r²SCAN gives Mg₆Zn₃Ga (P6₃mc) a volume of the unit cell (Z = 2) of 383.0 Å³ and a volume per atom of 19.15 Å³.
HSE12s+SOC gives PtAgGa₆ (P6̄m2) a volume of the unit cell (Z = 1) of 140.7 Å³.
SevenNet-l3i5 (machine-learned potential) predicts that Sr₂Ru₄CuSb₃ (P4̄m2) has a unit cell volume (Z = 1) of 212.7 Å³.
GGA-PBEsol predicts that Ti4Ru2C3N3 (Pm) has a cell volume V (12 atoms) of 116.5 Å³.
r2SCAN+rVV10 predicts that NaCu₂ThCl₈ (P1̄) has a unit cell volume (12 atoms) of 306.7 Å³.
r²SCAN gives Ti₅Ga₃ (P6₃/mcm) a cell volume V (Z = 2) of 263.2 Å³.
GGA-PBE predicts that TaSi₇C₈ (R3m) has a volume of the unit cell (hexagonal axes) of 528.2 Å³ and a number of formula units Z of 3.
GGA-PBEsol gives NbWCo₆ (P6̄m2) (remark: doubtful) a unit cell volume (8 atoms) of 90.31 Å³.
r2SCAN+D4 predicts that In2Al2PSbAs2 (Pm) has a unit cell volume of 208.6 Å³ and a number of formula units Z of 1.
GGA-PBEsol predicts that SrHgS₂O₈ (R3̄) has a unit cell volume (hexagonal axes, Z = 3) of 458.3 Å³.
r²SCAN predicts that TiAg₂Ga (P4/mmm) has a unit cell volume (Z = 1) of 67.75 Å³.
LDA predicts that Al₅P₂AsSb₂ (I4̄m2) has a unit-cell volume of 476.2 Å³ and a number of atoms in the cell of 20.
r²SCAN gives FeCo₇Cu (R3) a volume of the unit cell (hexagonal axes) of 301.1 Å³ and a number of formula units Z of 3.
r²SCAN gives K₃OsO₄(OH)₂ (P2₁/m) a volume of the conventional unit cell (Z = 2) of 347.5 Å³ and a volume per atom of 14.48 Å³.
r2SCAN+U+rVV10 gives K₂CoBr₄ (P2₁/m) a volume of the unit cell (14 atoms) of 448.4 Å³.
r2SCAN+rVV10 gives LaHSe (P6̄m2) a unit cell volume of 59.28 Å³ and a number of formula units Z of 1.